Simulation summary

compound & space group & case & theory & remark & result \\
\hline
Sc2Mg2Cu2AuZn & P-4m2 & neutral Au vacancy, Au-rich & r2SCAN & - & formation energy before geometry optimization 2.19 eV; Δμ$_{tot}$ 0.0 Bohr magnetons \\
CdAlBiTe & R3m & neutral Cd vacancy, Cd-rich & r2SCAN+rVV10 & - & formation energy before geometry optimization 2.34 eV; Δμ$_{tot}$ 0.0 Bohr magnetons \\
Sn$_2$AlBa$_2$ & No. 12 & neutral Sn vacancy, Wyckoff 4i, x = 0.35, y = 0, z = 0.36, tin-rich growth & r2SCAN & - & formation energy before geometry optimization 1.65 eV \\
Ba5Sb5As2 & C2/m & neutral Sb vacancy, site 4i at 0.06 0 0.31, Sb-rich & r2SCAN+rVV10 & ends as As on Sb's site beside a vacancy of As & formation energy before geometry optimization 0.61 eV \\
AgSrTeF & No. 129 & neutral Sr vacancy, under strontium-rich conditions & r2SCAN & - & formation energy before geometry optimization 6.38 eV; Δμ$_{tot}$ 0.0 Bohr magnetons \\
Al$_2$Ba$_3$Ge$_2$ & No. 71 & neutral Ba vacancy, under Ba-rich conditions, 4j site with fractional coordinates 0.5, 0, 0.18 & r2SCAN & - & formation energy before geometry optimization 2.42 eV \\
Sc5Al2Te2 & Cmce & neutral Al vacancy, Al-rich & r2SCAN & - & formation energy before geometry optimization 2.63 eV; Δμ$_{tot}$ 4 Bohr magnetons \\
AuLa$_2$P$_2$O & No. 12 & neutral Au vacancy, under gold-rich conditions & r2SCAN & - & formation energy before geometry optimization 1.06 eV \\
Ge$_2$ON$_2$ & No. 36 & neutral N vacancy, under nitrogen-rich conditions & r2SCAN & - & formation energy before geometry optimization 3.68 eV; Δμ$_{tot}$ 1 Bohr magnetons \\
copper diselenide & No. 205 & neutral Se vacancy, under selenium-rich conditions & r2SCAN & - & formation energy before geometry optimization 1.31 eV; Δμ$_{tot}$ 0.0 Bohr magnetons \\
α-V$_3$S & - & neutral vanadium vacancy, at (0.36, 0, 0), Wyckoff 8f, μ_V at the V-rich limit & r2SCAN & - & formation energy before geometry optimization 1.58 eV; Δμ$_{tot}$ 0.0 Bohr magnetons \\
Ga$_3$InO$_6$ & No. 2 & neutral O vacancy, Wyckoff 2i, x = 0.3, y = 0.68, z = 0.6, oxygen-rich growth & r2SCAN & - & formation energy before geometry optimization 4.91 eV; Δμ$_{tot}$ 0.0 Bohr magnetons \\
4H-SiC & P63mc & neutral C vacancy, site 2a at 0 0 0.19, C-rich & r2SCAN & - & formation energy before geometry optimization 5.38 eV \\
FeBiBa$_2$Se$_5$ & No. 62 & neutral Se vacancy, Wyckoff position 8d at (0.06, 0.54, 0.69), in the Se-rich limit & r2SCAN+rVV10 & - & formation energy before geometry optimization 2.53 eV; Δμ$_{tot}$ 2 Bohr magnetons \\
NbTi$_5$C$_6$ & No. 12 & neutral C vacancy, Wyckoff 4i, x = 0.25, y = 0, z = 0.75, carbon-rich growth & r2SCAN & - & formation energy before geometry optimization 1.44 eV; Δμ$_{tot}$ 0.0 Bohr magnetons \\
columbite copper niobate & - & neutral Cu vacancy, under copper-rich conditions & r2SCAN & - & formation energy before geometry optimization 5.07 eV; Δμ$_{tot}$ 3 Bohr magnetons \\
Sn$_3$In$_4$O$_{12}$ & No. 1 & neutral In vacancy, lattice site 1a (0.09 0.55 0.25), μ_In at the In-rich limit & r2SCAN & - & formation energy before geometry optimization 10.49 eV; Δμ$_{tot}$ 1 Bohr magnetons \\
VSiP & No. 12 & neutral P vacancy, under phosphorus-rich conditions & r2SCAN & - & formation energy before geometry optimization 1.85 eV; Δμ$_{tot}$ 0.0 Bohr magnetons \\
PdSrF$_4$ & No. 140 & neutral Pd vacancy, under palladium-rich conditions & r2SCAN & - & formation energy before geometry optimization 4.63 eV \\
GaKH$_2$ & No. 63 & neutral K vacancy, under potassium-rich conditions & r2SCAN & - & formation energy before geometry optimization 2.13 eV \\
Nb$_2$La$_5$O$_{12}$ & No. 12 & neutral La vacancy, Wyckoff 4i, x = 0.31, y = 0, z = 0.67, lanthanum-rich growth & r2SCAN & Another defect let the crystal relax to a form that is 5 meV per atom lower, so the crystal is unstable at 0 K & formation energy before geometry optimization 10.84 eV; Δμ$_{tot}$ 1 Bohr magnetons \\
α-bismuth tetratitanate & - & neutral Ti vacancy, at (0.05, 0.25, 0.64), Wyckoff 8f, μ_Ti at the Ti-rich limit & r2SCAN & - & formation energy before geometry optimization 17.51 eV; Δμ$_{tot}$ 2 Bohr magnetons \\
rhombohedral LaGaO3 & R-3c & neutral La vacancy, La-rich & r2SCAN & - & formation energy before geometry optimization 14.98 eV; Δμ$_{tot}$ 1 Bohr magnetons \\
tungstenite (tungsten disulfide) & No. 194 & neutral W vacancy, under tungsten-rich conditions & r2SCAN+rVV10 & - & formation energy before geometry optimization 7.06 eV; Δμ$_{tot}$ 0.0 Bohr magnetons \\
L12 Pt$_3$Fe & No. 221 & neutral Pt vacancy, under platinum-rich conditions & r2SCAN & - & formation energy before geometry optimization 1.76 eV \\
calcium metatantalate & No. 62 & neutral Ta vacancy, under tantalum-rich conditions & r2SCAN & - & formation energy before geometry optimization 20.00 eV; Δμ$_{tot}$ 1 Bohr magnetons \\
AgNbO$_7$Se$_2$ & No. 63 & neutral Nb vacancy, under niobium-rich conditions & r2SCAN+rVV10 & - & formation energy before geometry optimization 17.00 eV \\
Sc$_4$Sb$_3$Te & No. 65 & neutral Sb vacancy, 4e (0.25, 0.25, 0), Sb-rich environment & r2SCAN+rVV10 & - & formation energy before geometry optimization 3.68 eV; Δμ$_{tot}$ 0.0 Bohr magnetons \\
InScO$_3$ & No. 148 & neutral In vacancy, under indium-rich conditions & r2SCAN & - & formation energy before geometry optimization 10.53 eV; Δμ$_{tot}$ 1 Bohr magnetons \\
perovskite-type ErRh3B & - & neutral B vacancy (V_{B}), B-rich limit & r2SCAN & - & formation energy before geometry optimization 2.16 eV \\
CaPtAs & I41md & neutral Pt vacancy, site 4a at 0 0 0.53, Pt-rich & r2SCAN & - & formation energy before geometry optimization 1.31 eV; Δμ$_{tot}$ 0.0 Bohr magnetons \\
Zn$_8$Ni$_4$Sr & No. 139 & neutral Sr vacancy, under strontium-rich conditions & r2SCAN & - & formation energy before geometry optimization 2.44 eV; Δμ$_{tot}$ 0.0 Bohr magnetons \\